Computed values

* CaAu4In5 [C2/m]: r²SCAN field gradient Vzz (Ca) 3.26 ×10²¹ V/m², field gradient's asymmetry (Ca) 0.13, quadrupole coupling size (Ca) 3.22 MHz, highest NQR line (Ca) 0.689 MHz
* Bi2EuPd2 [P4/nmm]: r²SCAN+rVV10 field gradient Vzz (Eu) 1.53 ×10²¹ V/m², field gradient's asymmetry (Eu) 0.10, quadrupole coupling size (Eu) 33.4 MHz, highest NQR line (Eu) 10.0 MHz
* I3Na7O2 [I4/mmm]: r²SCAN field gradient Vzz (O) -0.118 ×10²¹ V/m², field gradient's asymmetry (O) 0.00, quadrupole coupling size (O) 0.073 MHz, highest NQR line (O) 0.022 MHz
* FePt6Ta [P4/mmm]: r²SCAN field gradient Vzz (Ta) -2.37 ×10²¹ V/m², field gradient's asymmetry (Ta) 0.00, quadrupole coupling size (Ta) 181 MHz, highest NQR line (Ta) 38.9 MHz, field gradient Vzz (Fe) -2.37 ×10²¹ V/m², field gradient's asymmetry (Fe) 0.00
* AuLa2Ru [P2/m]: r²SCAN field gradient Vzz (La) 7.10 ×10²¹ V/m², quadrupole coupling size (La) 35.4 MHz, highest NQR line (La) 7.55 MHz, field gradient Vzz (Ru) -12.1 ×10²¹ V/m², field gradient's asymmetry (Ru) 0.16
* (H3O)FeMo2O8·2H2O [P1]: r²SCAN+U+rVV10 field gradient Vzz (Fe) 4.10 ×10²¹ V/m², field gradient's asymmetry (Fe) 0.51
* AgGa2GeSr [Imm2]: r²SCAN field gradient Vzz (Ge) -4.89 ×10²¹ V/m², field gradient's asymmetry (Ge) 0.11, quadrupole coupling size (Ge) 23.2 MHz, highest NQR line (Ge) 3.86 MHz
* CaSc5Al3 [P63/mcm]: r²SCAN field gradient Vzz (Ca) 0.72 ×10²¹ V/m², field gradient's asymmetry (Ca) 0.00, quadrupole coupling size (Ca) 0.711 MHz, highest NQR line (Ca) 0.152 MHz, field gradient Vzz (Al) 0.97 ×10²¹ V/m², field gradient's asymmetry (Al) 0.76
* yttrium(III) telluride [R-3]: r²SCAN+rVV10 field gradient Vzz (Te) -5.66 ×10²¹ V/m², field gradient's asymmetry (Te) 0.46
* Ba2NiO6Pa [Fm-3m]: r²SCAN+U field gradient Vzz (Ba) 0.00 ×10²¹ V/m², field gradient Vzz (Ni) 0.00 ×10²¹ V/m², field gradient Vzz (Pa) 0.00 ×10²¹ V/m², field gradient Vzz (O) 4.98 ×10²¹ V/m², field gradient's asymmetry (O) 0.00, quadrupole coupling size (O) 3.08 MHz
* Cs2B2S7 [C2/c]: r²SCAN+rVV10 field gradient Vzz (Cs) 3.98 ×10²¹ V/m², field gradient's asymmetry (Cs) 0.49, quadrupole coupling size (Cs) 0.330 MHz, highest NQR line (Cs) 0.069 MHz, field gradient Vzz (B) -0.22 ×10²¹ V/m², field gradient's asymmetry (B) 0.95
* Ba2Bi3Pd4Sr [P-4m2]: r²SCAN+rVV10 field gradient Vzz (Ba) -4.07 ×10²¹ V/m², field gradient's asymmetry (Ba) 0.88, quadrupole coupling size (Ba) 23.2 MHz, highest NQR line (Ba) 13.0 MHz, field gradient Vzz (Sr) 9.36 ×10²¹ V/m², field gradient's asymmetry (Sr) 0.00
* MgSi23 [Pm-3n]: r²SCAN field gradient Vzz (Mg) 0.00 ×10²¹ V/m²
* C19H17NS2 [P-1]: r²SCAN+rVV10 field gradient Vzz (N) -9.34 ×10²¹ V/m², field gradient's asymmetry (N) 0.23, quadrupole coupling size (N) 4.61 MHz, highest NQR line (N) 3.73 MHz
* Nb5Pd2Ta4 [P-1]: r²SCAN field gradient Vzz (Pd) -1.51 ×10²¹ V/m², field gradient's asymmetry (Pd) 0.76, quadrupole coupling size (Pd) 24.1 MHz, highest NQR line (Pd) 6.64 MHz
* V6GaSi [Amm2]: r²SCAN field gradient Vzz (Ga) 1.98 ×10²¹ V/m², field gradient's asymmetry (Ga) 0.02, quadrupole coupling size (Ga) 8.18 MHz, highest NQR line (Ga) 4.09 MHz, field gradient Vzz (Si) -0.72 ×10²¹ V/m², field gradient's asymmetry (Si) 0.28
* CMnSc2Zn [P4/mmm]: r²SCAN field gradient Vzz (Sc) -8.86 ×10²¹ V/m², field gradient's asymmetry (Sc) 0.13, quadrupole coupling size (Sc) 47.2 MHz, highest NQR line (Sc) 10.1 MHz, field gradient Vzz (Mn) -15.6 ×10²¹ V/m², field gradient's asymmetry (Mn) 0.00
* As2K4Zn [R-3m]: r²SCAN+rVV10 field gradient Vzz (Zn) -15.6 ×10²¹ V/m², field gradient's asymmetry (Zn) 0.00, quadrupole coupling size (Zn) 46.1 MHz, highest NQR line (Zn) 13.8 MHz, field gradient Vzz (As) 6.10 ×10²¹ V/m², field gradient's asymmetry (As) 0.00
* FeGeOTe [P4/nmm]: r²SCAN field gradient Vzz (Fe) 5.98 ×10²¹ V/m², field gradient's asymmetry (Fe) 0.04, field gradient Vzz (Ge) -4.17 ×10²¹ V/m², field gradient's asymmetry (Ge) 0.02, quadrupole coupling size (Ge) 19.8 MHz, highest NQR line (Ge) 3.29 MHz
* ZrSnCl6 [P-31c]: r²SCAN+rVV10 field gradient Vzz (Zr) 0.68 ×10²¹ V/m², field gradient's asymmetry (Zr) 0.00, quadrupole coupling size (Zr) 2.88 MHz, highest NQR line (Zr) 0.865 MHz, field gradient Vzz (Sn) 2.40 ×10²¹ V/m², field gradient's asymmetry (Sn) 0.00
* Bi2F11Sr [Ibam]: r²SCAN field gradient Vzz (Sr) 1.69 ×10²¹ V/m², field gradient's asymmetry (Sr) 0.55, quadrupole coupling size (Sr) 12.4 MHz, highest NQR line (Sr) 2.02 MHz, field gradient Vzz (Bi) 27.6 ×10²¹ V/m², field gradient's asymmetry (Bi) 0.03
* Ge2PdZr6 [P-62m]: r²SCAN field gradient Vzz (Pd) 18.0 ×10²¹ V/m², field gradient's asymmetry (Pd) 0.00, quadrupole coupling size (Pd) 287 MHz, highest NQR line (Pd) 86.1 MHz, field gradient Vzz (Ge) 4.89 ×10²¹ V/m², field gradient's asymmetry (Ge) 0.00
* AlNaSe2 [I4/mcm]: r²SCAN field gradient Vzz (Na) 0.57 ×10²¹ V/m², field gradient's asymmetry (Na) 0.00, quadrupole coupling size (Na) 1.44 MHz, highest NQR line (Na) 0.719 MHz, field gradient Vzz (Al) -0.87 ×10²¹ V/m², field gradient's asymmetry (Al) 0.00
* GaGeLi [P6_3mc]: r²SCAN field gradient Vzz (Li) 0.03 ×10²¹ V/m², field gradient Vzz (Ga) 1.71 ×10²¹ V/m², field gradient's asymmetry (Ga) 0.00, quadrupole coupling size (Ga) 7.08 MHz, highest NQR line (Ga) 3.54 MHz, field gradient Vzz (Ge) 2.75 ×10²¹ V/m²
* Y7C2Sb3 [Cmmm]: r²SCAN field gradient Vzz (C) -0.48 ×10²¹ V/m², field gradient's asymmetry (C) 0.95
* Ag2CuS4Ta [Pmn2_1]: r²SCAN field gradient Vzz (Ta) -5.18 ×10²¹ V/m², field gradient's asymmetry (Ta) 0.99, quadrupole coupling size (Ta) 397 MHz, highest NQR line (Ta) 76.2 MHz
* NiS2Ti [Pnma]: r²SCAN field gradient Vzz (Ni) -2.09 ×10²¹ V/m², field gradient's asymmetry (Ni) 0.36, quadrupole coupling size (Ni) 8.18 MHz, highest NQR line (Ni) 4.18 MHz, field gradient Vzz (Ti) -1.08 ×10²¹ V/m², field gradient's asymmetry (Ti) 0.74
* PRhTa [P-62m]: r²SCAN field gradient Vzz (Ta) -20.7 ×10²¹ V/m², field gradient's asymmetry (Ta) 0.10, quadrupole coupling size (Ta) 1588 MHz, highest NQR line (Ta) 340 MHz, field gradient Vzz (Rh) -4.59 ×10²¹ V/m², field gradient's asymmetry (Rh) 0.58
* CuGdSrTe3 [Cmcm]: r²SCAN+rVV10 field gradient Vzz (Sr) -2.55 ×10²¹ V/m², field gradient's asymmetry (Sr) 0.42, quadrupole coupling size (Sr) 18.8 MHz, highest NQR line (Sr) 3.09 MHz, field gradient Vzz (Gd) -1.07 ×10²¹ V/m², field gradient's asymmetry (Gd) 0.48
* IrSbSe4 [C2/m]: r²SCAN+rVV10 field gradient Vzz (Sb) -10.3 ×10²¹ V/m², field gradient's asymmetry (Sb) 0.55, quadrupole coupling size (Sb) 136 MHz, highest NQR line (Sb) 38.7 MHz
* C11H15NO2 [P21]: r²SCAN+rVV10 field gradient Vzz (N) -9.84 ×10²¹ V/m², field gradient's asymmetry (N) 0.02, quadrupole coupling size (N) 4.86 MHz, highest NQR line (N) 3.67 MHz
* AgBe2Cl6Cs [C2/c]: r²SCAN+rVV10 field gradient Vzz (Be) 0.96 ×10²¹ V/m², field gradient's asymmetry (Be) 0.29, quadrupole coupling size (Be) 1.23 MHz, highest NQR line (Be) 0.622 MHz